{"formula": "Cr2Se3", "sg": "R-3c", "xc": "r²SCAN", "lowest optical phonon at the zone centre (negative if imaginary) [cm⁻¹]": 115.2}